Simulation summary

r²SCAN+U run on (010)-oriented orthorhombic CuMnVO4 surface in Cmcm, No. 63, on: cation finished: Ead of CO on a metal(loid) cation = -0.75 eV, Ead of H2O on a metal(loid) cation = -0.89 eV, E_ads(CO) − E_ads(H2O) on a metal or metalloid ion = 0.14 eV